We ran LDA on GdPt (Pnma) and found that its unit cell volume (8 atoms) is 169.8 Å³.
We ran r2SCAN on ScNiC2 (P4/nmm) and found that its conventional cell volume is 81.28 Å³, its number of atoms in the cell is 8 and its volume per atom is 10.16 Å³.
We ran r2SCAN on Mn4Pt2Cu2N (P4/mmm) and found that its unit-cell volume is 115.9 Å³ and its number of formula units Z is 1.
We ran r2SCAN+rVV10 on Na2IBr (R-3m) and found that its volume of the conventional unit cell (hexagonal axes) is 349.4 Å³ and its number of atoms in the cell is 12.
When CaMg2Se3 (Immm) is calculated with r2SCAN, the unit-cell volume (Z = 2) is 268.8 Å³.
When In2SnTe (I-42d) is calculated with HSE06, the conventional cell volume is 584.3 Å³ and the number of formula units Z is 4.
When HfCoSi (F-43m) is calculated with PBEsol, the volume of the unit cell (12 atoms) is 187.0 Å³.
We ran r2SCAN+U on high-pressure orthorhombic WO2 and found that its conventional cell volume (Z = 12) is 393.1 Å³.